Computed values

Compound & Symmetry & Theory & Computed least direct gap [eV] & Computed band gap with spin-orbit coupling [eV] & Computed least direct gap with spin-orbit coupling [eV] \\
\hline
SnTl2Cl2F2 & I4/mmm, no. 139 & HSE06 & 2.67 & 2.12 & 2.48 \\